DFT-r2SCAN predicts that Pd2PtAg (Cmmm) has a λ of 0.28, a percentage of the electron-phonon coupling constant λ from the three lowest branches of 50 %, a superconducting Tc of 0.00 K, an anisotropic superconducting transition temperature of 0.00 K, an electronic specific heat coefficient γ including electron-phonon enhancement of 12 mJ/(K² mol of formula units) and a N_↑(EF) + N_↓(EF) of 1.02 per eV per atom.